When anti-Ruddlesden-Popper Ca4Sb2O in I4/mmm, tetragonal is calculated with HSE06, the theoretical minimum direct band gap is 1.86 eV, the theoretical band gap with SOC is 1.37 eV, the crystal density is 3.89 g/cc and the energy relative to competing phases is -66 meV atom⁻¹.

When monoclinic GaTe in C2/m is calculated with LDA, the theoretical minimum direct band gap is 0.72 eV. Measurements on GaTe (C2/m) find a band gap of 1.66 eV (layered, 300 K).

When CoP4O11 (cobalt ultraphosphate) in P2_1/c, monoclinic is calculated with HSE06, the theoretical minimum direct band gap is 5.12 eV.

When KLaFeAmO6 in F-43m is calculated with HSE06, the theoretical minimum direct band gap is 2.42 eV.